Simulation summary

Within r²SCAN+rVV10, BiTeCl (P6_3mc) is found to have a hole effective mass mh* in the (001) plane of 1.2 m_e and a hole mass parallel to the c-axis of 0.63 m_e.